Computed values

r²SCAN predicts that CaCu5-type Ni₅Th has a states at the Fermi level per eV per atom of its element (Th 6d) of 0.39, a states at the Fermi level per eV per atom of its element (Th 5f) of 0.13 and a states at the Fermi level per eV per atom of its element (Ni 3d) of 0.70.

r²SCAN gives Al₄CrLa (Pmma) a states at the Fermi level per eV per atom of its element (La 5d) of 0.28, a states at the Fermi level per eV per atom of its element (La 4f) of 0.081, a states at the Fermi level per eV per atom of its element (Cr 3d) of 0.56 and a states at the Fermi level per eV per atom of its element (Al 3p) of 0.15.

r²SCAN+rVV10 predicts that thulium antimonide (TmSb) (Fm-3m) has a states at the Fermi level per eV per atom of its element (Tm 5d) of 0.13, a states at the Fermi level per eV per atom of its element (Sb 5s) of 0.00 and a states at the Fermi level per eV per atom of its element (Sb 5p) of 0.086.

r²SCAN gives Mg₃P₂Rh₂ (Pbcm) a states at the Fermi level per eV per atom of its element (Rh 4d) of 0.30 and a states at the Fermi level per eV per atom of its element (P 3p) of 0.28.

r²SCAN gives Ba2MgIr2Ga (Ibam) a states at the Fermi level per eV per atom of its element (Ba 5d) of 0.32, a states at the Fermi level per eV per atom of its element (Ir 5d) of 0.29, a states at the Fermi level per eV per atom of its element (Ga 4s) of 0.055 and a states at the Fermi level per eV per atom of its element (Ga 4p) of 0.19.

r²SCAN predicts that In₃SnSr₃ (C2/m) has a states at the Fermi level per eV per atom of its element (Sr 4d) of 0.38, a states at the Fermi level per eV per atom of its element (In 5s) of 0.034, a states at the Fermi level per eV per atom of its element (In 5p) of 0.45, a states at the Fermi level per eV per atom of its element (Sn 5s) of 0.033 and a states at the Fermi level per eV per atom of its element (Sn 5p) of 0.17.

r²SCAN gives La₂PbPd₂ (P4/mbm) a states at the Fermi level per eV per atom of its element (La 5d) of 0.66, a states at the Fermi level per eV per atom of its element (La 4f) of 0.082, a states at the Fermi level per eV per atom of its element (Pd 4d) of 0.12, a states at the Fermi level per eV per atom of its element (Pb 6s) of 0.025 and a states at the Fermi level per eV per atom of its element (Pb 6p) of 0.44.

r²SCAN gives Au₂BiIn (R-3m) a states at the Fermi level per eV per atom of its element (Au 5d) of 0.091, a states at the Fermi level per eV per atom of its element (In 5s) of 0.11, a states at the Fermi level per eV per atom of its element (In 5p) of 0.43, a states at the Fermi level per eV per atom of its element (Bi 6s) of 0.026 and a states at the Fermi level per eV per atom of its element (Bi 6p) of 0.75.

r²SCAN predicts that Co₆Mn₅Sb (Immm) has a states at the Fermi level per eV per atom of its element (Mn 3d) of 0.59, a states at the Fermi level per eV per atom of its element (Co 3d) of 0.57, a states at the Fermi level per eV per atom of its element (Sb 5s) of 0.035 and a states at the Fermi level per eV per atom of its element (Sb 5p) of 0.11.

r²SCAN predicts that Ir₂La₂Zn (C2/c) has a states at the Fermi level per eV per atom of its element (La 5d) of 0.42, a states at the Fermi level per eV per atom of its element (La 4f) of 0.045, a states at the Fermi level per eV per atom of its element (Ir 5d) of 0.23 and a states at the Fermi level per eV per atom of its element (Zn 3d) of 0.008.

r²SCAN predicts that PtZn4 (Im-3m) has a states at the Fermi level per eV per atom of its element (Pt 5d) of 0.036 and a states at the Fermi level per eV per atom of its element (Zn 3d) of 0.00.

r²SCAN gives Yb2Pd3AuSi4 (P-4m2) a states at the Fermi level per eV per atom of its element (Yb 5d) of 0.47, a states at the Fermi level per eV per atom of its element (Yb 4f) of 1.25, a states at the Fermi level per eV per atom of its element (Pd 4d) of 0.30, a states at the Fermi level per eV per atom of its element (Au 5d) of 0.13 and a states at the Fermi level per eV per atom of its element (Si 3p) of 0.36.

r²SCAN gives Ca₂YZn₉ (R-3m) a states at the Fermi level per eV per atom of its element (Ca 3d) of 0.60, a states at the Fermi level per eV per atom of its element (Y 4d) of 0.99 and a states at the Fermi level per eV per atom of its element (Zn 3d) of 0.008.

r²SCAN predicts that Ag₄BiSn₃Sr₂ (P-4m2) has a states at the Fermi level per eV per atom of its element (Sr 4d) of 0.36, a states at the Fermi level per eV per atom of its element (Ag 4d) of 0.079, a states at the Fermi level per eV per atom of its element (Sn 5s) of 0.052, a states at the Fermi level per eV per atom of its element (Sn 5p) of 0.64, a states at the Fermi level per eV per atom of its element (Bi 6s) of 0.042 and a states at the Fermi level per eV per atom of its element (Bi 6p) of 0.46.

r²SCAN predicts that GaLaZr (P4/nmm) has a states at the Fermi level per eV per atom of its element (La 5d) of 0.84, a states at the Fermi level per eV per atom of its element (La 4f) of 0.089, a states at the Fermi level per eV per atom of its element (Zr 4d) of 1.25, a states at the Fermi level per eV per atom of its element (Ga 4s) of 0.033 and a states at the Fermi level per eV per atom of its element (Ga 4p) of 0.46.

r²SCAN predicts that Ge₄Ni₂Pd (R-3m) has a states at the Fermi level per eV per atom of its element (Ni 3d) of 0.29, a states at the Fermi level per eV per atom of its element (Pd 4d) of 0.20, a states at the Fermi level per eV per atom of its element (Ge 4s) of 0.047 and a states at the Fermi level per eV per atom of its element (Ge 4p) of 0.25.